## Al₃GdPb₂O₈ (Pn3̄m)
HSE06 hybrid DFT results
calculated band gap: 4.06 eV

## Ti3ZnC (Cmcm)
r2SCAN meta-GGA results
interband ε_2 at 3 eV: 13
interband ε_2 at 5 eV: 9.3

## LiNO3 (R-3c), electrons
HSE06 + spin-orbit coupling results
maximum S²σ/τ at room temperature: 12 ×10¹⁰ W/(m K² s)
maximum S²σ/τ at 600 K: 26 ×10¹⁰ W/(m K² s)
maximum S²σ/τ at 900 K: 34 ×10¹⁰ W/(m K² s)

## NiHf₂ (C2/m)
r2SCAN meta-GGA results
average partial charge on hafnium by Bader partitioning: 0.85 e
average partial charge on nickel by Bader partitioning: -1.70 e

## magnesium orthotellurate (R3), substitutional C on the O site, Wyckoff 9b, (x, y, z) = (0.04, 0.7, 0.77)
r2SCAN with HSE06 band edges results
remark: further charges may be stable
(2+/0) CTL above the VBM: 2.96 eV
(2+/0) CTL below the CBM: 2.08 eV
(0/−) CTL above the VBM: 3.89 eV
(0/−) CTL below the CBM: 1.14 eV

## Au₂SiTe₃ (Cmc2₁)
HSE06 hybrid DFT results
calculated minimum direct band gap: 2.24 eV
calculated electronic band gap E_g with SOC included: 1.93 eV
mass per unit volume: 6.16 g/cc
E_hull (compound itself excluded from the hull): 52 meV per atom

## Cs3Bi2NpS6 (C2/m)
r2SCAN+rVV10 shifted to the HSE06 gap results
refractive index n (λ → ∞): 2.46
electronic contribution to the dielectric constant: 6.05
real refractive index (589 nm): 2.64
long-wavelength birefringence: 0.139
birefringence (λ = 589 nm): 0.184
optical absorption edge at 1 μm⁻¹ (direct transitions only): 2.52 eV

## sodium thiocyanate (Pnma)
r2SCAN meta-GGA results
mass per unit volume: 1.80 g/cc
E_hull (compound itself excluded from the hull): 59 meV per atom
cohesive energy: 4.55 eV per atom
experiment: density 1.73 g/cm³

## KIn2AcI6 (R3)
r2SCAN+rVV10 results
potassium 3p occupation number per atom: 6.0
mean energy of the filled potassium 3p states measured from the valence band edge: -13.74 eV
indium 5s occupation number per atom: 2.0
mean energy of the filled indium 5s states measured from the valence band edge: -2.77 eV
indium 5p occupation number per atom: 1.0
actinium 6d occupation number per atom: 1.7

## Fe2CoNi (Fm-3m)
r2SCAN meta-GGA results
E_f: -0.08 eV per atom

## Sr2YSnN3 (I-42m)
r2SCAN meta-GGA results
volume: 19.4 Å³ per atom

## spinel cobalt manganite
r2SCAN+U results
remark: the magnetic order is undecided
largest atomic magnetic moment: 3.33 Bohr magnetons
net magnetization: 0.00 T
ferromagnetic stabilization energy relative to the lowest competing magnetic order: -57 meV per magnetic atom
experiment: CoMn2O4 (spinel): saturation moment per atom 0.014 μB (4 K)

## Pd0.254Rh0.746 (Fm-3m), random alloy
r2SCAN meta-GGA results
mixing enthalpy ΔH_mix: 60.4 meV per atom
enthalpic interaction parameter: 0.319 eV per shared site
net magnetic spin moment μ_spin: 0.00 Bohr magnetons per atom
mass per unit volume: 12.3 g/cc
volume in excess of the Vegard's law prediction: -0.1 %

## bilayer with WSeS on top of SnSe₂
r2SCAN+rVV10 with HSE06 band edges results
remark: this method failed a lab check: barrier for holes
valence band lineup (bottom layer measured from the top layer): -0.596 eV

## Zn₅RuSc₆ (Cmmm)
r2SCAN meta-GGA results
ρλ along the worst axis: 17.2 ×10⁻¹⁶ Ω m²

## InTi₄MgN₂ (P6̄m2)
r2SCAN meta-GGA results
E_f: -1.12 eV per atom

## K2PtICl3 (Amm2)
r2SCAN+rVV10 shifted to the HSE06 gap results
refractive index n (λ → ∞): 1.85
electronic contribution to the dielectric constant: 3.44
real refractive index (589 nm): 1.91
long-wavelength birefringence: 0.253
birefringence (λ = 589 nm): 0.295
optical absorption edge at 1 μm⁻¹ (direct transitions only): 3.61 eV

## cerium tetraboride (P4/mbm)
SCAN results
E_f: -0.64 eV per atom

## InPO4 (I-4)
SevenNet-0 (machine-learned potential) results
remark: without LO-TO splitting
top zone-centre optical mode: 984 1/cm

## Ir₂NiGe₄ (C2/m)
r2SCAN meta-GGA results
nickel 3d occupation number per atom: 8.8
band center ε_3d − E_F of occupied Ni states: -2.64 eV
iridium 5d occupation number per atom: 8.1
band center ε_5d − E_F of occupied Ir states: -3.11 eV
germanium 4s occupation number per atom: 1.5
band center ε_4s − E_F of occupied Ge states: -8.80 eV

## Au2SeS (Cm), at 600 K
r2SCAN+rVV10 results
50% thermal conductivity accumulation frequency: 40 1/cm
90% thermal conductivity accumulation frequency: 101 1/cm

## Ru₄Cu₃NaO₁₂ (Im3̄)
r2SCAN meta-GGA results
bulk elastic modulus: 237 GPa

## Zn₃Cu₂ (Fdd2), (100) slab, 4.3 Å thick film
PET-OMAD-S (machine-learned potential) results
surface formation energy: 1.08 J/m^2

## U₃Ba₂S₈ (C2/m)
r2SCAN+rVV10 results
main component V_zz of the EFG tensor at Ba: -5.16 ×10²¹ V/m²
quadrupole asymmetry parameter for barium: 0.05
modulus of the barium nuclear quadrupole coupling e²Qq/h: 29.4 MHz
highest nuclear quadrupole resonance frequency of barium: 14.7 MHz

## Cu₂Ba₂STeSe (Cm), (001) biaxial strain, ε = -1%
r2SCAN meta-GGA results
wavenumber of the lowest-lying optical phonon at the Brillouin zone centre (negative if imaginary): 49.86 1/cm

## RbBiCl4 (C2/c)
r2SCAN+rVV10 results
average partial charge on rubidium by Bader partitioning: 0.89 e
average partial charge on bismuth by Bader partitioning: 1.75 e
average partial charge on chlorine by Bader partitioning: -0.66 e

## Zn2V3O8 (C2/m)
r2SCAN+U shifted to the HSE06 gap results
calculated blueshift of the absorption onset from the bandgap: 0.08 eV
optical absorption edge at 10 μm⁻¹ (direct transitions only): 3.12 eV
α at 589 nm (direct transitions only): 0.00 per μm
ideal PCE at 0.5 μm absorber thickness (direct transitions only): 9.0 %

## Ta₂Ge (I4/mcm)
DFT (PBEsol) results
out-of-plane (c-axis) ρλ product: 11.68 10⁻¹⁶ Ω m²

## MgRe2N4 (Pbcn)
r2SCAN, harmonic results
lowest Γ-point optical phonon frequency (r2SCAN, negative if imaginary): 41 1/cm
ω_max(Γ) (r2SCAN, no LO-TO splitting): 834 1/cm
r2SCAN minimum phonon frequency ω_min over cell-doubling modes (< 0 if imaginary): 28 1/cm
r²SCAN minimum phonon frequency (negative if imaginary, otherwise set to 0): 0 1/cm
highest frequency in the r²SCAN phonon dispersion: 834 1/cm
average phonon frequency ⟨ω⟩ calculated with r2SCAN: 460 1/cm

## BaPdAgSn2 (P4/nmm)
r2SCAN meta-GGA results
orbital-resolved DOS at E_F for Ba 5d (eV⁻¹ per Ba atom): 0.53
orbital-resolved DOS at E_F for Pd 4d (eV⁻¹ per Pd atom): 0.24
orbital-resolved DOS at E_F for Ag 4d (eV⁻¹ per Ag atom): 0.079
orbital-resolved DOS at E_F for Sn 5s (eV⁻¹ per Sn atom): 0.052
orbital-resolved DOS at E_F for Sn 5p (eV⁻¹ per Sn atom): 0.64

## Zn₃Se₂Te (Imm2)
DFT (PBEsol) results
remark: without LO-TO splitting
top zone-centre optical mode: 219 1/cm

## Zn₇BeS₅Se₃ (P3m1)
AM05 results
harmonic average of the effective mass of holes over crystal directions: 0.400 m₀